SrAg2SiF8 [P2/m, monoclinic] by DFT-r2SCAN → EFG Vzz (Ag) 10.8 ×10²¹ V/m², Ag quadrupolar asymmetry parameter ηQ 0.09, EFG Vzz (Sr) 7.89 ×10²¹ V/m², Sr quadrupolar asymmetry parameter ηQ 0.97, Sr NQCC (absolute value) 58.2 MHz, highest nuclear quadrupole resonance frequency of strontium 8.92 MHz